Ga2CrSbO8 (Cmmm) by r2SCAN+U and HSE06 => strongest infrared line 144 cm-1, strongest infrared line's intensity 4376 km/mol, total infrared intensity 16014 km/mol, highest polar longitudinal frequency 802 cm-1
HgCdS2 (R3m) by r2SCAN+rVV10 and r2SCAN => strongest infrared line 191 cm-1, strongest infrared line's intensity 792 km/mol, total infrared intensity 1402 km/mol, highest polar longitudinal frequency 297 cm-1
BaIn2O4 (P21/m) by DFT (r2SCAN) => strongest infrared line 338 cm-1, strongest infrared line's intensity 1249 km/mol, total infrared intensity 4511 km/mol, highest polar longitudinal frequency 550 cm-1
Rb2Cu(H2P2O7)2·2H2O (P-1) by r2SCAN and HSE06 => strongest infrared line 2616 cm-1, strongest infrared line's intensity 8669 km/mol, total infrared intensity 33701 km/mol, highest polar longitudinal frequency 3620 cm-1
2H delafossite AgInO2 by DFT (r2SCAN) => strongest infrared line 364 cm-1, strongest infrared line's intensity 1177 km/mol, total infrared intensity 1958 km/mol, highest polar longitudinal frequency 640 cm-1
YP5 (P21/m) by DFT (r2SCAN) => strongest infrared line 477 cm-1, strongest infrared line's intensity 193 km/mol, total infrared intensity 783 km/mol, highest polar longitudinal frequency 484 cm-1
La2Mn2O3Se2 (I4/mmm) by r2SCAN and PBEsol+U => strongest infrared line 294 cm-1, strongest infrared line's intensity 2789 km/mol, total infrared intensity 7469 km/mol, highest polar longitudinal frequency 525 cm-1
BaVS3 (Cc) by r2SCAN and HSE06 => strongest infrared line 306 cm-1, strongest infrared line's intensity 408 km/mol, total infrared intensity 1635 km/mol, highest polar longitudinal frequency 498 cm-1